{"compound": "Ir3Co(11-20) surface", "space_group": "R-3m", "system": "4.0 Å film", "method": "PBEsol+DMFT", "γ [mJ/(mol K²)]": 29.376}
{"compound": "Rh6CoNi", "space_group": "P4/mmm", "system": "1 + 1 superlattice", "method": "PBEsol+DMFT", "γ [mJ/(mol K²)]": 56.936}
{"compound": "Zr4RhCu", "space_group": "Cmmm", "method": "r2SCAN meta-GGA", "hull distance [meV/atom]": 15, "atomization energy per atom [eV atom⁻¹]": 5.71, "density of states at the Fermi level [per eV per atom]": 0.49, "unrenormalized Sommerfeld coefficient γ0 [mJ/(mol K²)]": 6.90, "density [g/cm3]": 7.62}
{"compound": "AgZnIn", "space_group": "P3m1", "method": "r2SCAN meta-GGA", "hull distance [meV/atom]": 127, "atomization energy per atom [eV atom⁻¹]": 2.18, "density of states at the Fermi level [per eV per atom]": 0.33, "unrenormalized Sommerfeld coefficient γ0 [mJ/(mol K²)]": 2.31, "density [g/cm3]": 8.38}
{"compound": "Ca2MgZn6", "space_group": "P-3m1", "method": "r2SCAN meta-GGA", "hull distance [meV/atom]": 79, "atomization energy per atom [eV atom⁻¹]": 1.83, "density of states at the Fermi level [per eV per atom]": 0.39, "unrenormalized Sommerfeld coefficient γ0 [mJ/(mol K²)]": 8.28, "density [g/cm3]": 4.69}
{"compound": "LaRu2", "space_group": "P63/mmc", "expt.": "LaRu2 (Fd-3m): Sommerfeld coefficient 51 mJ/(mol K²) (polycrystal)", "method": "r2SCAN meta-GGA", "hull distance [meV/atom]": 38, "atomization energy per atom [eV atom⁻¹]": 5.63, "density of states at the Fermi level [per eV per atom]": 0.90, "unrenormalized Sommerfeld coefficient γ0 [mJ/(mol K²)]": 6.39, "density [g/cm3]": 10.03}
{"compound": "CdGeP2 chalcopyrite", "method": "r²SCAN, quasi-harmonic to first order, at constant pressure, with the electrons' part, if any", "r2SCAN isobaric heat capacity at 300 K [J/(mol K)]": 89.6}
{"compound": "η-carbide-type Ti4Ni2O", "method": "r2SCAN meta-GGA", "constant-volume heat capacity at 50 K [J/(mol K)]": 21.0, "constant-volume heat capacity at 100 K [J/(mol K)]": 76.3, "constant-volume heat capacity at 200 K [J/(mol K)]": 133.0, "constant-volume heat capacity at 298 K [J/(mol K)]": 153.3, "constant-volume heat capacity at 600 K [J/(mol K)]": 168.7, "constant-volume heat capacity at 1000 K [J/(mol K)]": 172.2}
{"compound": "SiO2", "space_group": "C2221", "system": "at 2 GPa", "expt.": "SiO2 (amorphous) at ambient pressure: linear thermal expansion coefficient 0.55 10⁻⁶/K (bulk); SiO2 (phase not stated) at ambient pressure: heat capacity 43.8 J/(mol K) (300 K), standard entropy 41.5 J/(mol K) (298 K); SiO2 (α-quartz, P3121) at ambient pressure: Grüneisen parameter 0.69 (single crystal, 298 K)", "method": "DFT (PBEsol)", "wavenumber of the lowest-lying optical phonon at the Brillouin zone centre (negative if imaginary) [cm-1]": 56.11, "isotropically averaged linear thermal expansion coefficient (TEC) at 300 K [ppm/°C]": 17.29, "macroscopic Grüneisen parameter at 300 K": 0.738, "heat capacity at 300 K under constant pressure [J/(mol K)]": 45.42, "S(298.15 K) [J/(mol K)]": 46.86}
{"compound": "Zr3Rh2PdAl3", "space_group": "P-62m", "method": "PBEsol+DMFT", "γ [mJ/(mol K²)]": 11.709}
{"compound": "RbLiO", "space_group": "Pnma", "method": "r2SCAN meta-GGA", "constant-volume heat capacity at 50 K [J/(mol K)]": 20.4, "constant-volume heat capacity at 100 K [J/(mol K)]": 34.8, "constant-volume heat capacity at 200 K [J/(mol K)]": 52.5, "constant-volume heat capacity at 298 K [J/(mol K)]": 61.8, "constant-volume heat capacity at 600 K [J/(mol K)]": 70.8, "constant-volume heat capacity at 1000 K [J/(mol K)]": 73.2}
{"compound": "Pt3CuSi5", "space_group": "C2/c", "method": "r2SCAN meta-GGA", "hull distance [meV/atom]": 22, "atomization energy per atom [eV atom⁻¹]": 5.37, "density of states at the Fermi level [per eV per atom]": 0.27, "unrenormalized Sommerfeld coefficient γ0 [mJ/(mol K²)]": 5.76, "density [g/cm3]": 9.29, "formation energy with SOC [eV atom⁻¹]": -0.451}
{"compound": "Hf4SiC2Sb", "space_group": "P-6m2", "method": "r2SCAN meta-GGA", "hull distance [meV/atom]": 92, "atomization energy per atom [eV atom⁻¹]": 6.81, "density of states at the Fermi level [per eV per atom]": 0.43, "unrenormalized Sommerfeld coefficient γ0 [mJ/(mol K²)]": 8.08, "density [g/cm3]": 11.27, "formation energy with SOC [eV atom⁻¹]": -0.823}
{"compound": "BaMg6Sn4", "space_group": "P-6m2", "method": "r2SCAN meta-GGA", "hull distance [meV/atom]": 103, "atomization energy per atom [eV atom⁻¹]": 2.61, "density of states at the Fermi level [per eV per atom]": 0.23, "unrenormalized Sommerfeld coefficient γ0 [mJ/(mol K²)]": 5.8, "density [g/cm3]": 4.36, "formation energy with SOC [eV atom⁻¹]": -0.306}
{"compound": "SrPdCuAsSb", "space_group": "P4/nmm", "method": "PBEsol+DMFT", "γ [mJ/(mol K²)]": 4.000}
{"compound": "Cu2GaAlTe4", "space_group": "I-42m", "method": "r²SCAN+rVV10", "constant-volume heat capacity at 50 K [J/(mol K)]": 76.8, "constant-volume heat capacity at 100 K [J/(mol K)]": 137.6, "constant-volume heat capacity at 200 K [J/(mol K)]": 178.4, "constant-volume heat capacity at 298 K [J/(mol K)]": 189.6, "constant-volume heat capacity at 600 K [J/(mol K)]": 196.8, "constant-volume heat capacity at 1000 K [J/(mol K)]": 198.4}